Simulation summary

1. SnP2O6 (Pbca): r2SCAN+rVV10 shifted to the HSE06 gap long-wavelength index of refraction 1.71, optical permittivity ε_opt 2.91, real part of the complex refractive index at 589 nm 1.73, optical birefringence (λ → ∞) 0.034, 589 nm birefringence 0.041, ν_d 36